First-principles data

With r2SCAN+U, we obtain for Ba2CaCr2O6 [I4/mmm, No. 139] (absolute temperature 300 K) a lattice contribution to the thermal conductivity of 6.1 W/(m K), a lattice thermal conductivity without isotope scattering of 6.1 W/(m K), a κ_L at 100 nm grain size of 4.3 W/(m K), a lattice thermal diffusivity α_L of 2.5 mm²/s, an isochoric heat capacity per unit volume of 2.43 MJ/(m³ K) and a heat-capacity-weighted anharmonic phonon linewidth as a percentage of frequency of 1.8.